Computed values

V4SnO12 (R-3, no. 148) by DFT (r2SCAN) => EST (electron) 0.51 eV, energy of the self-trapped electron level below the conduction band edge 1.10 eV, energy level below the CBM of an electron self-trapped on V 1.10 eV